Calculated properties

r2SCAN + spin-orbit coupling run on trigonal As₂CuYZn (P3m1), conduction electrons (remark: The undoped crystal's own electrons and holes change the coefficient by 10 μV/K or more up to 10¹⁸ per cm³ at 300 K, up to 10¹⁹ at 600 K and up to 10²⁰ at 900 K, and the second set's often at heavier doping and lower temperature too. Those values, of which some even have their sign reversed, hang on the gap, and on giving electrons and holes the same relaxation time. r2SCAN usually makes a gap too narrow. HSE06 gives these bands a gap of 0.37 eV) finished: highest power factor over relaxation time (with a coefficient of at least 100 microvolt per K, 300 K) = 14 ×10¹⁰ W/(m K² s)
r2SCAN run on La2Pd4InSn (P-3m1) finished: nearest neighbours (Pd–In) = 2.78 Å, nearest neighbours (Pd–Sn) = 2.79 Å, nearest neighbours (La–Pd) = 3.05 Å
r2SCAN+rVV10 run on Rb2NaLiCa4I12 (P21/c) finished: energy of formation = -1.73 eV/atom
PET-OMat-S (machine-learned potential) run on rhombohedral CPbSi₈ (R3m) finished: bulk modulus = 75 GPa
r2SCAN run on YRh2Zn (Fm-3m) finished: mean Bader charge (Y) = 1.62 e, mean Bader charge (Rh) = -0.92 e, mean Bader charge (Zn) = 0.21 e
r2SCAN run on Ti3NbSn2 (P-3m1) finished: shear modulus = 57.1 GPa, Young's modulus = 149 GPa, Poisson ratio = 0.31, density = 7.21 g/cm³, hydrostatic bulk modulus = 127 GPa, universal anisotropy index = 0.33
r2SCAN run on hexagonal MoS₈V₄ (P6₃/mmc) finished: site moments (Mo) = 1.33 μB
r2SCAN run on tetragonal Mg₅Si₃ (I4/mcm) (remark: metallic, and in good metals electrons carry most of the heat) finished: bulk over shear modulus = 2.38, longitudinal sound speed = 6.35 km/s, transverse sound speed = 3.30 km/s, mean sound speed = 3.69 km/s, Debye temperature = 409 K, minimum lattice thermal conductivity = 1.0 W/(m K)